Simulation summary

## hexagonal LaYPd4Al2 (P-6m2, hexagonal)
r²SCAN results
mean atoms-in-molecules (AIM) basin volume for La: 22.2 Å³
mean atoms-in-molecules (AIM) basin volume for Y: 15.1 Å³
mean atoms-in-molecules (AIM) basin volume for Pd: 24.7 Å³
mean atoms-in-molecules (AIM) basin volume for Al: 10.9 Å³

## tetragonal Sc3Ga2 (P4/mbm, tetragonal)
r²SCAN results
electric field gradient V_zz at Ga: -4.36 ×10²¹ V/m²
EFG asymmetry parameter η at the Ga site: 0.32
magnitude of C_Q(Ga): 18.0 MHz
highest Ga NQR frequency: 9.16 MHz

## hexagonal MgCdInAsSe2 (P63mc, hexagonal)
ensemble Monte Carlo (on r2SCAN's valleys corrected by HSE06) results
electron velocity roll-off from the peak field E_p to 2E_p: 27 %
electron peak velocity v_peak: 2.13 10⁷ cm/s
electric field to reach 90% of the maximum electron drift velocity: 14 kV/cm
electron mobility parallel to the electric field (Monte Carlo): 1800 cm² V⁻¹ s⁻¹
electric field at peak electron drift velocity: 20 kV/cm
average electron energy at 100 kV/cm: 1.159 eV

## tetragonal HfVCu2Ge4 (P4mm, tetragonal)
r²SCAN results
electric field gradient V_zz at Hf: 3.35 ×10²¹ V/m²
EFG asymmetry parameter η at the Hf site: 0.00
magnitude of C_Q(Hf): 273 MHz
highest Hf NQR frequency: 58.5 MHz
electric field gradient V_zz at V: -2.45 ×10²¹ V/m²
EFG asymmetry parameter η at the V site: 0.00

## tetragonal PtSi (platinum silicide) (P4/nmm, tetragonal)
r²SCAN results
calculated E_g^SOC: 0.00 eV
experiment: PtSi (phase not stated): band gap 0 eV (metallic, no gap)

## perovskite rubidium cobalt fluoride
GGA-PBE results
formation energy per atom: -2.2 eV atom⁻¹

## orthorhombic CoNi14In (Amm2, orthorhombic)
r2SCAN+SOC results
spin magnetization: 0.71 T

## Cs4AuIBr2 (P2/m)
r2SCAN+rVV10 results
electron effective mass along b: 0.60 m₀
m_e* along [101]: 0.63 m₀
m_e* along [10−1]: 2.3 m₀

## hexagonal Ta2PdAl3 (P63/mmc, hexagonal)
r²SCAN results
Fermi-level DOS including spin-orbit effects: 0.30 per eV per atom

## tetragonal Sr2Ni4AlGe3 (P-4m2, tetragonal)
r²SCAN results
product of resistivity and electron mean free path along the least favourable axis: 24.9 ×10⁻¹⁶ Ω m²

## CsCl-type CsAu (Pm-3m), start: r²SCAN
G0W0@r2SCAN results
smallest direct energy gap from single-shot GW with r²SCAN orbitals and eigenvalues: 3.09 eV
offset of the smallest direct gap above the band gap in G0W0 starting from r2SCAN: 0.67 eV

## amorphous Co63Ni23Hf14
r²SCAN results
remark: a learned potential made the glass; some cells are partly ordered
vibrational specific heat (harmonic, T = 500 K): 0.321 J g⁻¹ K⁻¹
vibrational specific heat (harmonic, T = 600 K): 0.323 J g⁻¹ K⁻¹

## non-crystalline aluminum silicon magnesium oxide (Al0.5Si0.39Mg0.11O1.64)
r2SCAN+rVV10 results
remark: a learned potential made the glass
glass-limit thermal conductivity at room temperature from Cahill's formula: 1.3 W/m·K
Cahill-Pohl lower limit to the thermal conductivity at high T: 1.6 W/m·K
longitudinal acoustic (LA) sound velocity v_LA: 7.01 km s⁻¹
shear-wave velocity V_S: 3.90 km s⁻¹

## rhombohedral Zn3GaAlSe6 (R3, rhombohedral), Ga_Al
r2SCAN with HSE06 band edges results
(+1/0) defect level above the top of the valence band: 0.07 eV
donor ionization energy (+1/0): 2.51 eV

## rhombohedral As2Se2S (R-3m, rhombohedral), (0001) surface, Se termination above As
r2SCAN+rVV10 results
specific surface energy: 0.2 J m⁻²

## monoclinic Ca(OH)2 (calcium hydroxide) (C2/c, monoclinic)
r²SCAN results
closest O–H contact distance: 0.96 Å
closest Ca–O contact distance: 2.35 Å